Computed values

We ran PBEsol on Ta4Nb2PdTe (Cmcm, orthorhombic) and found that its modulus of rigidity (G) is 30 GPa and its E is 83 GPa.

We ran r2SCAN + spin-orbit coupling on negative charge carriers (e⁻) in BaSr2Te3 (P-3m1, trigonal) and found that its maximum S²σ/τ at 300 K is 10 ×10¹⁰ W/(m K² s), its maximum S²σ/τ at 600 K is 28 ×10¹⁰ W/(m K² s) and its maximum S²σ/τ at 900 K is 48 ×10¹⁰ W/(m K² s).

When melt-quenched amorphous Si–C–N–H (35 at.% Si, 11 at.% C, 33 at.% N and 21 at.% H, 2.278 g/cc) is calculated with r2SCAN+rVV10 (remark: a learned potential made the glass), the harmonic specific heat at 500 K is 1.11 kJ/(kg K) and the harmonic specific heat at 600 K is 1.20 kJ/(kg K).

We ran r2SCAN on LaAl4 (I4/mmm) and found that its ħω_p is 5.1 eV, its vF,rms is 0.64 ×10⁶ m/s, its Fermi-level density of states g(EF) summed over spin is 0.51 per eV per atom, its electron-phonon coupling parameter λep is 0.53, its electron-phonon coupling parameter for transport is 0.54 and its energy below which phonons contribute 50% of the transport coupling constant λtr is 14 meV.

We ran HSE06 on ScSbSe3 (R3m, rhombohedral) and found that its theoretical band gap Eg is 1.2 eV.

We ran r2SCAN shifted to the HSE06 gap + spin-orbit coupling on Cs3Bi(AsO4)2 (P-3m1, trigonal) and found that its energy at which direct absorption first reaches 1 per micrometre is 4.39 eV, its theoretical E_onset − Eg is 0.79 eV, its energy at which direct absorption first reaches 10 per micrometre is 4.70 eV, its direct absorption coefficient at 589 nm is 0.00 per μm and its limiting efficiency of a 0.5-micrometre-thick solar cell based on the direct absorption spectrum is 0.0 %.

When Ba2In3Sn (Pmm2, orthorhombic) is calculated with r2SCAN, the reflectance dip wavelength is 520 nm and the dip reflectance is 39 %.

We ran r2SCAN+rVV10 with HSE06 band edges on the Cu3TaSe4(100)/Bi2TeO6(010) interface and found that its valence band offset ΔEv (positive if lower in the substrate) is 1.50 eV and its conduction band offset ΔEc (positive if lower in the substrate) is 0.925 eV.